Calculated properties

Within LDA, for one domain at 0 K, tetragonal PbTiO3 (P4mm, no. 99) is found to have an absolute c-axis piezoelectric strain coefficient d33 of 84.9 pC/N.
monoclinic SbAsO4 (P21/m, no. 11) was studied in r²SCAN, of the electrons alone, at long wavelengths, where its optical birefringence equals 0.263 and its index of refraction equals 1.967.